| Crystal | Space group | System | Method | Remark | Result |
|---|---|---|---|---|---|
| Nb4GaGeC2 | P-6m2 | - | DFT (r2SCAN) | - | mean imaginary dielectric constant ε₂ due to interband transitions at wavelengths of 800 to 2500 nm 38 |
| Zr-Nb-Ni compound Zr3NbNi2 | Fd-3m | spin-orbit: if heavy | linear response in r2SCAN | - | λ 1.16 |
| MgSi16O32 | P2/m | - | DFT (r2SCAN) | - | Pugh's ratio B/G 0.93; longitudinal sound velocity vL 4.92 km/s; transverse wave speed cT 3.27 km/s; mean sound velocity vm 3.58 km/s; Debye temperature θD 415 K; minimum lattice thermal conductivity 0.97 W/m·K |
| ordered Cd0.25Hg0.75S0.25Te0.75 | Amm2 | - | PET-OMat-S (machine-learned potential) | - | formation energy from the elements -0.23 eV/atom |
| WO2 | P42/mnm | O 1s core level | r2SCAN+U | The crystal has few states at the Fermi level, so the lifted electron may raise that level in the supercell, and the energy with it. In r2SCAN such crystals' lines lay up to 0.8 eV above those with the electron taken out | binding energy with respect to EF 530.34 eV |
| VC7S2 | P3 | u: 5.8, j: 0.0, double counting: fixed, bands: r2scan, kelvin: 600 | r2SCAN+DMFT at 600 K with U = 5.8 eV, J = 0 eV and a fixed double counting | - | minimum of the magnetic-ion character at the VBM and at the CBM (DMFT, 0 if gapless or if the gap is set by a wide band) 0.00 % |
| Ti-Nb-Cu compound Ti4NbCu3 | P4/mmm | - | DFT-LDA | - | net magnetization 0.18 Bohr magnetons per atom |
| C28H34N4 | P-1 | - | r2SCAN+rVV10 | - | effective electron mass at 16° to the [01−1] direction 4.1 m0; effective mass mn* for electrons 9° away from the a axis 5.5 m0; effective electron mass at 9° to the [011] direction 23 m0 |